Simulation summary

BaCuMnSe3 [Cmcm, #63] by r²SCAN -> unit-cell volume 561.6 Å³, number of formula units Z 4
Ga3AlPBi3 [Pmm2] by HSE -> unit cell volume 229.6 Å³, number of formula units Z 1